Crystal & Symmetry & Method & Canting angle [°] & Weak moment per magnetic atom [μB] \\
\hline
AgOsO3 & Pnma & r²SCAN with spin-orbit coupling & 2.52 & 0.083 \\